First-principles data

| formula | symmetry | theory | interband spacing to the next-higher band at the electron band edge [eV] | closest approach in energy of the top valence band to the next lower band around the VBM [eV] | smallest principal effective mass of holes [m_0] | maximum eigenvalue of the hole effective-mass tensor [m_0] | energy separation between the VBM and the opposite-spin valence band edge [eV] | vertical energy spacing from the valence band edge to the next band below [eV] |
|---|---|---|---|---|---|---|---|---|
| Al(SO4)F | P-1 | r2SCAN+rVV10 | 1.92 | 0.05 | 2.17 | 49.54 | 0.00 | 0.18 |